DFT results

| crystal | symmetry | functional | result |
|---|---|---|---|
| Cd2SO | Cm, no. 8 | LDA | cell volume V 296.8 Å³; number of formula units Z 4; volume per atom 18.55 Å³ |
| WIn2O6 | C2/m, no. 12 | PBEsol | conventional cell volume (Z = 4) 444.9 Å³; volume per atom 12.36 Å³ |
| AlIn4P3Sb2 | R3m, no. 160 | vdW-DF2 | volume of the conventional unit cell (hexagonal axes) 958.4 Å³; number of formula units Z 3 |
| BeO | I4/m, no. 87 | PET-MAD-S 1.6+D3(BJ) (machine-learned potential) | volume of the unit cell 125.7 Å³; number of formula units Z 8 |
| HfAgCsSe2S | Pnma, no. 62 | r2SCAN+rVV10 | volume of the conventional unit cell 639.4 Å³; number of formula units Z 4; volume per atom 26.64 Å³ |
| RuLa3Ge | Pm, no. 6 | r2SCAN | unit cell volume (Z = 2) 284.2 Å³; volume per atom 28.42 Å³ |
| MnNb5 | Cmmm, no. 65 | PBEsol | unit cell volume 195.2 Å³; number of atoms in the cell 12 |
| C17H16N2O5 | Cc, no. 9 | r2SCAN+rVV10 | unit cell volume (Z = 4) 1498 Å³; volume per atom 9.360 Å³ |
| In2SbI | P63mc, no. 186 | PBE+D3(BJ) | volume of the unit cell 320.8 Å³; number of atoms in the cell 8 |
| NbZrGe2Si2 | C2, no. 5 | PBE | unit cell volume 198.6 Å³; number of formula units Z 2; volume per atom 16.55 Å³ |
| C16H28N2S2Zn | C2, no. 5 | r2SCAN+D3(BJ) | unit cell volume (196 atoms) 1813 Å³; volume per atom 9.250 Å³ |
| Al2In3P2As3 | Cm, no. 8 | SevenNet-l3i5 (machine-learned potential) | unit cell volume (20 atoms) 518.2 Å³ |
| KInSn2 | P212121 | r2SCAN | volume of the conventional unit cell (Z = 4) 513.1 Å³ |
| Y2SI2 | R-3m, no. 166 | r2SCAN+rVV10 | cell volume (hexagonal axes, Z = 3) 444.8 Å³ |
| rock-salt ZrN | - | MS2 | cell volume (Z = 4) 95.73 Å³ |
| N-phase NbNaO3 | - | PET-OMAD-S (machine-learned potential) | cell volume (hexagonal axes) 359.5 Å³; number of atoms in the cell 30; volume per atom 11.98 Å³ |